Y3Fe4B4H2 (I4/mmm, #139), double counting: fixed, bands: pbesol, kelvin: 600 / PBEsol+DMFT at 600 K with a fixed double counting, paramagnetic / paramagnet's gap by DMFT 0.0 eV / mass enhancement by DMFT 1.79 / electronic heat capacity coefficient γ by DMFT, per formula unit 61.8 mJ/(mol K²) / paramagnet's largest lasting local moment along one axis by DMFT 0.69 μB / largest instantaneous local moment along one axis by DMFT 1.87 μB
Rb2YTe3O12 (R-3m) / r2SCAN / volume 16.0 Å³ per atom
C8H3BrO4Zn (P21/c) / r²SCAN+rVV10 / shear modulus 8.6 GPa / Young's modulus 21.8 GPa / Poisson ratio 0.26 / density 2.52 g/cm³ / hydrostatic bulk modulus 14.4 GPa / universal anisotropy index 4.0
YPb2SbO6 (C2/m, #12) / PBEsol / lowest optical phonon at the zone centre (negative if imaginary) -29.56 cm⁻¹
AgCrF4 (silver chromium fluoride) (Pmna, #53) / r²SCAN+U / nearest neighbours (Cr–F) 1.87 Å / nearest neighbours (Ag–F) 2.20 Å
AgTe2S (Cm, #8) / r²SCAN+rVV10 / electrons per atom (filled shells, Ag 4d) 9.7 / band centre from the Fermi level (filled shells, Ag 4d) -4.37 eV / electrons per atom (filled shells, Te 5s) 1.9 / band centre from the Fermi level (filled shells, Te 5s) -11.34 eV / electrons per atom (filled shells, Te 5p) 4.0 / band centre from the Fermi level (filled shells, Te 5p) -3.21 eV
Pt6AgAuB2 (platinum silver gold boride) (P6/mmm, #191) / r2SCAN / mean Bader basin volume (Pt) 17.1 Å³ / mean Bader basin volume (Ag) 15.3 Å³ / mean Bader basin volume (Au) 18.1 Å³ / mean Bader basin volume (B) 5.4 Å³
CsAlSe2 (cesium aluminum selenide) (C2/c, #15) / r²SCAN+rVV10 / calculated least direct gap 3.46 eV
rock-salt HfN / RPA on RPBE's orbitals, for r²SCAN's lowest face / surface energy by the RPA 1.92 J/m²
BaLa3O3 (barium lanthanum oxide) (P4/nmm, #129) / r2SCAN / density 6.13 g/cm³ / energy above competing phases 142 meV/atom / cohesive energy 5.68 eV/atom / states at Fermi level 0.48 per eV per atom
LaPSe4 (P21/m, #11) / r²SCAN+rVV10 / formation energy -1.06 eV per atom
CuInGeSe4(001) surface (I-4, #82), outermost layer Ge, subsurface 2 Se, from the bulk band edges / r²SCAN+rVV10 / surface ionization energy 5.35 eV
ScIr3C (scandium iridium carbide) (Pm-3m, #221) / r2SCAN / volume 14.0 Å³ per atom
pseudobrookite Sc2TiO5 / r2SCAN / calculated least direct gap 3.73 eV
Eu-Mg-Ga compound EuMgGa3 (I-4m2, #119) / r2SCAN / nearest neighbours (Ga–Ga) 2.48 Å / nearest neighbours (Mg–Ga) 2.68 Å / nearest neighbours (Eu–Ga) 3.29 Å
Ba2AuZn4Ge3 (barium gold zinc germanide) (P-4m2, #115) / r2SCAN / elastic constant (C11) 98.5 GPa / elastic constant (C13) 49.6 GPa / elastic constant (C33) 90.1 GPa / elastic constant (C66) 25.5 GPa